First-principles data

With PBEsol, with HSE06's band energies, we obtain for ZnBe3Se4 (space group No. 186) (carriers: holes) a hole mobility μ_h along the most favorable axis, calculated with full matrix elements of 200 cm2/V·s, an in-plane hole mobility (ab plane of a tetragonal, trigonal or hexagonal crystal) of 200 cm2/V·s, a c-axis hole mobility (tetragonal, trigonal or hexagonal crystal) of 89 cm2/V·s, a weighted hole mobility μ(m*_DOS/m_e)^(3/2) of 69 cm2/V·s, a τ_m (holes) of 58 fs and a p-type Seebeck coefficient magnitude predicted by that model for 10¹⁸ carriers/cm³ of 380 μV K⁻¹.
Calculations on ZrBr2 (zirconium dibromide) (space group No. 194) (carriers: holes) with PBEsol, with HSE06's band energies yield a hole mobility μ_h along the most favorable axis, calculated with full matrix elements of 1400 cm2/V·s, a hole mobility μ_h in the ab plane of 1400 cm2/V·s, a c-axis hole mobility (tetragonal, trigonal or hexagonal crystal) of 240 cm2/V·s, a weighted hole mobility μ(m*_DOS/m_e)^(3/2) of 1200 cm2/V·s, a τ_m (holes) of 340 fs and a p-type Seebeck coefficient magnitude predicted by that model for 10¹⁸ carriers/cm³ of 460 μV K⁻¹.